Q: What does r2SCAN+rVV10 give for CH10AlFN2O6P2 (#63)?
A: The electrons per atom (filled shells, N 2p) is 4.3, the band centre from the valence band top (filled shells, N 2p) is -6.02 eV, the electrons per atom (filled shells, H 1s) is 0.5, the band centre from the valence band top (filled shells, H 1s) is -5.99 eV, the electrons per atom (filled shells, Al 3p) is 0.7 and the band centre from the valence band top (filled shells, Al 3p) is -4.90 eV.

Q: What does r²SCAN give for NaCaBiF6 (#143)?
A: The electrons per atom (filled shells, Bi 6s) is 1.9, the band centre from the valence band top (filled shells, Bi 6s) is -7.07 eV, the electrons per atom (filled shells, Bi 6p) is 1.0, the band centre from the valence band top (filled shells, Bi 6p) is -4.07 eV, the electrons per atom (filled shells, F 2p) is 5.7 and the band centre from the valence band top (filled shells, F 2p) is -2.51 eV.

Q: What does r²SCAN give for Ni5Pt6 (#10)?
A: The electrons per atom (filled shells, Ni 3d) is 8.7, the band centre from the Fermi level (filled shells, Ni 3d) is -2.11 eV, the electrons per atom (filled shells, Pt 5d) is 9.0 and the band centre from the Fermi level (filled shells, Pt 5d) is -3.48 eV.

Task: estimate the r²SCAN result for Y6Co2Zn (Immm).
Answer: electrons per atom (filled shells, Y 4d) 2.2, band centre from the Fermi level (filled shells, Y 4d) -1.36 eV, electrons per atom (filled shells, Co 3d) 7.9, band centre from the Fermi level (filled shells, Co 3d) -1.93 eV, electrons per atom (filled shells, Zn 3d) 9.9 and band centre from the Fermi level (filled shells, Zn 3d) -6.86 eV

Task: estimate the r²SCAN result for Ba2CuGaS4 (#11).
Answer: electrons per atom (filled shells, Ga 4p) 1.8, electrons per atom (filled shells, S 3p) 5.1 and band centre from the valence band top (filled shells, S 3p) -2.56 eV

Task: estimate the r²SCAN result for tricalcium silicate (#186).
Answer: electrons per atom (filled shells, Si 3p) 0.9, band centre from the valence band top (filled shells, Si 3p) -4.97 eV, electrons per atom (filled shells, O 2p) 5.3 and band centre from the valence band top (filled shells, O 2p) -3.07 eV

Task: estimate the r²SCAN result for ordered Ba0.5Sr0.5Si (#26).
Answer: electrons per atom (filled shells, Ba 5p) 6.0, band centre from the Fermi level (filled shells, Ba 5p) -13.97 eV, electrons per atom (filled shells, Si 3p) 3.6 and band centre from the Fermi level (filled shells, Si 3p) -2.44 eV

Task: estimate the r²SCAN result for CoPt4 (#166).
Answer: electrons per atom (filled shells, Co 3d) 7.6, band centre from the Fermi level (filled shells, Co 3d) -2.67 eV, electrons per atom (filled shells, Pt 5d) 9.0 and band centre from the Fermi level (filled shells, Pt 5d) -3.52 eV